Computed values

Compound, Method, Lowest optical phonon frequency at Γ (imaginary shown as negative) [cm^-1], Mean coefficient of linear thermal expansion at T = 300 K [ppm/°C], Gruneisen gamma at 300 K, Isobaric heat capacity at 300 K [J/(mol K)], Entropy at 298.15 K [J/(mol K)], experiment
fluorite CdF2, LDA, 245.4, 14.87, 1.956, 68.04, 78.81, "linear thermal expansion coefficient 22 10⁻⁶/K (fluorite, single crystal, 295 K), Grüneisen parameter 2.45, heat capacity 66.9 J/(mol K) (298.15 K), standard entropy 77.4 J/(mol K) (single crystal, 298 K)"